Simulation summary

formula, space group, system, theory, result
V2CrCo, P4/mmm, -, DFT (r2SCAN), average partial charge on vanadium by Bader partitioning 0.71 e; average partial charge on chromium by Bader partitioning -0.35 e; average partial charge on cobalt by Bader partitioning -1.07 e
Cu3AsSe2S2, Fmm2, -, DFT (r2SCAN), shear modulus of elasticity 30.5 GPa; Young modulus 80.3 GPa; ν 0.32; volumetric mass density 5.13 g/cm3; bulk modulus under hydrostatic loading 73.7 GPa; universal anisotropy 0.75
lithiomarsturite (LiCa2Mn2Si5O14(OH)), -, -, r2SCAN+U, C24 10.3 GPa; C25 0.8 GPa; C26 3.9 GPa; C34 18.2 GPa; C35 11.4 GPa; C36 4.5 GPa
RbCrO3Cl, P21/c, -, DFT (r2SCAN), incompressibility 16 GPa
C14H18MgO, C2/c, -, r2SCAN+rVV10 shifted to the HSE06 gap, refractive index extrapolated to infinite wavelength 1.72; optical permittivity ε_opt 2.96; index of refraction n for 589 nm light 1.75; optical birefringence (λ → ∞) 0.130; refractive-index anisotropy at 589 nm 0.142; V-number 36
Ca2Cu2Al3, C2/m, -, DFT (r2SCAN), Ca-3d N(EF) per eV per Ca atom 0.45; Cu-3d N(EF) per eV per Cu atom 0.094; Al-3p N(EF) per eV per Al atom 0.40
C3H5N3O4, Cc, under an applied pressure of 1.5 GPa, r2SCAN+D3(BJ), min. optical phonon freq. at Γ (imag. as negative) 66.07 cm^-1
PrAgAl2(10-14) surface, R-3m, -, DFT (r2SCAN), work function φ 3.30 eV
Ca3Au4Ga4, Immm, -, DFT (r2SCAN), 5d orbital population per Au atom (occupied states) 9.6; centre of gravity of the occupied Au 5d states with respect to the Fermi energy -5.03 eV; 4s orbital population per Ga atom (occupied states) 1.5; centre of gravity of the occupied Ga 4s states with respect to the Fermi energy -6.49 eV; 4p orbital population per Ga atom (occupied states) 2.7; centre of gravity of the occupied Ga 4p states with respect to the Fermi energy -2.77 eV
ZnBe2S3, Fdd2, -, DFT (r2SCAN), net magnetization 0.00 Bohr magnetons per atom
SrAu2In2, I4/mmm, -, DFT (r2SCAN), main component Vzz of the EFG tensor at Sr 4.59 ×10²¹ V/m²; EFG asymmetry parameter η at the Sr site 0.00; unsigned quadrupole coupling constant (QCC) of Sr 33.9 MHz; highest NQR transition frequency for Sr 5.65 MHz; main component Vzz of the EFG tensor at In -3.92 ×10²¹ V/m²; EFG asymmetry parameter η at the In site 0.00
polar orthorhombic HfO2, Pca2_1, "Ar_i center, in the growth limit that most favours this defect", r2SCAN with HSE06 band edges, formation energy in the +4 charge state with the Fermi level at the valence band maximum 3.48 eV; formation energy in the +3 charge state with the Fermi level at the valence band maximum 3.61 eV; formation energy in the +2 charge state with the Fermi level at the valence band maximum 4.50 eV; formation energy in the +1 charge state with the Fermi level at the valence band maximum 5.97 eV; formation energy in the 0 charge state with the Fermi level at the valence band maximum 7.22 eV; formation energy in the -1 charge state with the Fermi level at the valence band maximum 12.19 eV
YMg2Ag2, P-3m1, -, DFT (r2SCAN), ε2^inter(3 eV) 8.7; ε2^inter(5 eV) 3.8
La3SeS3, R-3, -, r2SCAN+rVV10, average partial charge on lanthanum by Bader partitioning 1.79 e; average partial charge on selenium by Bader partitioning -1.27 e; average partial charge on sulfur by Bader partitioning -1.36 e
Sr2Al7GaS14, P1, -, DFT (r2SCAN), ΔEf -1.45 eV atom⁻¹
CSb7, P2/m, -, r2SCAN+rVV10, mean atomic volume 28.2 Å3/atom
MoCoPt2, Pmm2, spins up-down-up-down, AM05, net magnetization 0.00 Bohr magnetons per atom
Li2AgAl2, R-3m, -, DFT (r2SCAN), main component Vzz of the EFG tensor at Li -0.05 ×10²¹ V/m²; EFG asymmetry parameter η at the Li site 0.00; unsigned quadrupole coupling constant (QCC) of Li 0.045 MHz; highest NQR transition frequency for Li 0.023 MHz; main component Vzz of the EFG tensor at Ag 1.90 ×10²¹ V/m²; EFG asymmetry parameter η at the Ag site 0.00
CsNaPtH2, R3m, -, RS-DDH, calculated energy band gap 3.50 eV
CsFePO4·6H2O, Imm2, -, r2SCAN+U, ΔEf -1.45 eV atom⁻¹
Ba2ThS6(100) surface, P4_2/nmc, 10.9 Å slab, r2SCAN+SOC, CBM depth below vacuum 3.06 eV
CsZn4(BO3)3, P2/c, -, DFT (r2SCAN), shear modulus of elasticity 27.1 GPa; Young modulus 72.2 GPa; ν 0.33; volumetric mass density 4.26 g/cm3; bulk modulus under hydrostatic loading 62.1 GPa; universal anisotropy 1.8
C15H15NSe2, P-1, "H vacancy, site 2i at 0.05 0.47 0.38", r2SCAN+rVV10 with HSE06 band edges, "zero-phonon line for hole capture in charge state -1 2.92 eV; dFC (hole capture, initial charge state -1) 0.29 eV; avg. phonon energy (h⁺ capture at q = -1) 71 meV; classical nonradiative hole-trapping barrier (defect charge -1 before capture) 5.97 eV; emission maximum assuming radiative hole capture by a center of charge -1 2.63 eV; full width at half maximum of the emission band at 300 K for hole capture at charge -1 0.36 eV"
Na2Pb(OH)6, R-3, -, r2SCAN+rVV10, main component Vzz of the EFG tensor at O -11.6 ×10²¹ V/m²; EFG asymmetry parameter η at the O site 0.89; unsigned quadrupole coupling constant (QCC) of O 7.20 MHz; highest NQR transition frequency for O 1.94 MHz; main component Vzz of the EFG tensor at H 4.17 ×10²¹ V/m²; EFG asymmetry parameter η at the H site 0.08
KRbSe, F-43m, -, hybrid DFT (HSE06), mean atomic volume 41.0 Å3/atom
AgP3O6, P2/m, -, DFT-PBEsol, ΔEf -1.03 eV atom⁻¹
MnPt9Sn2, P4/mmm, -, r2SCAN+SOC, MCA energy 1.4 meV per magnetic atom; magnetocrystalline anisotropy field μ₀H_A 9.5 T; magnetic hardness parameter κ 3.91; theoretical (BH)_max 19 kJ/m³; magnetization due to electron spin 0.31 T
Sr4BiPt4O11, P-1, -, DFT (r2SCAN), mean atomic volume 14.4 Å3/atom
HgGeSe, Cmme, -, r2SCAN+rVV10, mean atomic volume 23.7 Å3/atom
NaBiSe2, R-3m, -, r2SCAN+rVV10 shifted to the HSE06 gap, ordinary refractive index at 589 nm 3.99; nc(589 nm) 3.45
Ba12SrAu5, Immm, -, DFT (r2SCAN), Fermi-level DOS including spin-orbit effects 0.88 per eV per atom
Ni4PdAlAs, P4/mmm, -, DFT (r2SCAN), shear modulus of elasticity 87.4 GPa; Young modulus 227 GPa; ν 0.30; volumetric mass density 8.38 g/cm3; bulk modulus under hydrostatic loading 186 GPa; universal anisotropy 0.23